Sr2TiO3F2 [P4/nmm], F on O's site, site 4f at 0.75 0.25 0.29 / DD-RSH-CAM (remark: further charges may be stable) / (0/+) level relative to the valence band maximum 4.66 eV / (0/+) level's depth below the conduction band minimum 1.49 eV
monoclinic La2ONAt [C2/m] / r²SCAN+rVV10 / Vzz at the O nucleus 1.20 ×10²¹ V/m² / quadrupole asymmetry parameter for oxygen 0.41 / O quadrupolar coupling magnitude 0.740 MHz / frequency of the uppermost O NQR line 0.215 MHz / Vzz at the N nucleus -0.60 ×10²¹ V/m² / quadrupole asymmetry parameter for nitrogen 0.14
tetragonal Na2MnGe2Se6 [I4/mcm] / r²SCAN+rVV10 shifted to the HSE06 gap / ordinary refractive index at 589 nm 2.55 / c-axis refractive index at 589 nm 2.89
monoclinic Ag5S2F2 [C2/m] / r²SCAN / bare conduction-electron plasma energy Ep 2.23 eV / lowest principal unscreened plasma frequency 1.08 eV / threshold photon energy ħω_ib for interband absorption 0.70 eV / solar-weighted absorptance of an optically thick sample 72 % / T_vis of a 10 nm film 80 % / bandwidth of hyperbolic dispersion 0.45 eV